Calculated properties

Crystal; Method; Share of the positive part of the expansion at 300 K that modes with a negative Grüneisen parameter cancel, by r2SCAN [%]; Product of Young's modulus and the square of r2SCAN's mean linear expansion at 300 K [J/(m³ K²)]
inverse perovskite barium lithium fluoride; DFT-r2SCAN; 0.0; 93.1